the study of adsorption in HSE06 (starting from r²SCAN's structures) gives a (100)-oriented rock salt calcium oxide surface [Fm-3m] an E_ads(F) from HSE06 of 1.17 eV.

the study of adsorption in HSE06 (starting from r²SCAN's structures) predicts that a (11-20)-oriented Hf2CdCaO6 surface [R-3] has an E_ads(F) from HSE06 of 0.25 eV.